Simulation summary

With r²SCAN, we obtain for PbCu2F6 (C2/m) a ΔE_hull of 31 meV per atom, an atomization energy per atom of 3.82 eV atom⁻¹, a ρ of 5.68 g/cm3 and a SOC-corrected formation energy of -2.009 eV atom⁻¹.

As measured, NpF4 (C2/c) has a density of 6.8 g/cm³ (monoclinic, ZrF4 type). With r2SCAN+U, we obtain for NpF4 (C2/c) a ΔE_hull of 0.0 meV per atom and a ρ of 6.79 g/cm3.

Calculations on CdSbI (P2_1/m) with r2SCAN+rVV10 yield a ΔE_hull of 40 meV per atom, an atomization energy per atom of 2.21 eV atom⁻¹, a ρ of 5.28 g/cm3 and a SOC-corrected formation energy of -0.339 eV atom⁻¹.

Experimentally, InOCl (Pmmn) has a density of 4.64 g/cm³. With r2SCAN+rVV10, we obtain for InOCl (Pmmn) a ΔE_hull of 0.0 meV per atom, an atomization energy per atom of 3.98 eV atom⁻¹ and a ρ of 4.75 g/cm3.

With r²SCAN, we obtain for Fr3BeH5 (I4/mcm) a ΔE_hull of 10 meV per atom, a ρ of 5.47 g/cm3 and a SOC-corrected formation energy of -0.292 eV atom⁻¹.

With r2SCAN+U, we obtain for Sr10CuRu4O20 (I4/m) a ΔE_hull of 0.0 meV per atom and a ρ of 5.75 g/cm3.

Calculations on CsNaTlAs (Imm2) with r2SCAN+rVV10 yield a ΔE_hull of 89 meV per atom, an atomization energy per atom of 2.21 eV atom⁻¹, a ρ of 4.95 g/cm3 and a SOC-corrected formation energy of -0.386 eV atom⁻¹.

With r²SCAN, we obtain for Eu3RuO7 (Cmcm) a ΔE_hull of 0.0 meV per atom, an atomization energy per atom of 5.55 eV atom⁻¹ and a ρ of 7.64 g/cm3.

With r2SCAN+U+rVV10, we obtain for CrOF (Cmcm) a ΔE_hull of 72 meV per atom and a ρ of 3.83 g/cm3.

Calculations on LiMgVF6 (P4_2nm) with r2SCAN+U yield a ΔE_hull of 0.0 meV per atom and a ρ of 3.36 g/cm3.

With r²SCAN, we obtain for V2Ru3Ge2 (R3m) a ΔE_hull of 12 meV per atom, an atomization energy per atom of 5.55 eV atom⁻¹ and a ρ of 9.03 g/cm3.

With r2SCAN+rVV10, we obtain for Rb2CuCl3 (Pnma) a ΔE_hull of 5 meV per atom, an atomization energy per atom of 3.36 eV atom⁻¹ and a ρ of 3.42 g/cm3.